Simulation summary

[r2SCAN] W7Mo4Cr in P1, triclinic: field gradient Vzz (Cr) = 1.10 ×10²¹ V/m², field gradient's asymmetry (Cr) = 0.31, quadrupole coupling size (Cr) = 3.99 MHz, highest NQR line (Cr) = 2.03 MHz